Simulation summary

At the r2SCAN+rVV10 shifted to the HSE06 gap level, C4HN5 (space group P21/c) shows a static refractive index n(0) of 1.79, an electronic contribution to the dielectric constant of 3.22, a refractive index at 589 nm of 1.84, a long-wavelength refractive-index anisotropy of 0.405, an optical birefringence at 589 nm of 0.440 and an Abbe number (νd) of 25.
According to r2SCAN+U shifted to the HSE06 gap, Mn3TiP4O16 (space group #6) has a static refractive index n(0) of 1.97, an electronic contribution to the dielectric constant of 3.88, a refractive index at 589 nm of 1.83, a long-wavelength refractive-index anisotropy of 0.220, an optical birefringence at 589 nm of 0.310 and a direct optical absorption onset E_onset at 1 μm⁻¹ of 1.61 eV.